First-principles data

CsBiCuBr6 (space group P1, No. 1) by r2SCAN+rVV10 → mean electron effective mass 5.60 electron masses
C13H12AlCl3N2 (space group P-1, No. 2) by r2SCAN+rVV10 → mean electron effective mass 5.20 electron masses
AlRhF6 (space group R-3, No. 148) by vdW-DF (remark: doubtful) → mean electron effective mass 5.63 electron masses
AgScCr2O8 (space group I-4m2, No. 119) by DFT-r2SCAN → mean electron effective mass 1.50 electron masses
Ac(OH)Br2 (space group P21/m) by r2SCAN+rVV10 → mean electron effective mass 0.64 electron masses
CoGeTe (space group Pbca, No. 61) by DFT-r2SCAN → mean electron effective mass 0.80 electron masses
Na5NbO5 (space group C2/c, No. 15) by DFT-r2SCAN → mean electron effective mass 0.58 electron masses
SrCa(O2)2 (space group C2, No. 5) by DFT-r2SCAN → mean electron effective mass 1.30 electron masses
K2CuCoH6 (space group P-3m1, No. 164) by DFT-r2SCAN → mean electron effective mass 0.84 electron masses
Ca4PBiBrCl (space group P2/m, No. 10) by DFT-r2SCAN → mean electron effective mass 0.40 electron masses
MgCd2ZnTe4 (space group P3m1, No. 156) by DFT-PBEsol → mean electron effective mass 0.09 electron masses
Tl3Pr2DyTe6 (space group C2/m) by r2SCAN+rVV10 → mean electron effective mass 0.62 electron masses
Cd3SSe2 (space group P3m1, No. 156) by DFT-PBEsol → mean electron effective mass 0.06 electron masses
lutetium oxybromide (space group Pmmn, No. 59), at the lattice parameters of ScOBr by rev-vdW-DF2 → mean electron effective mass 0.87 electron masses
Mg6NPSb2 (space group Fm-3m, No. 225) by DFT-PBEsol → mean electron effective mass 0.17 electron masses
Cs2CdZn2O4 (space group C2/m, No. 12) by DFT-r2SCAN → mean electron effective mass 0.36 electron masses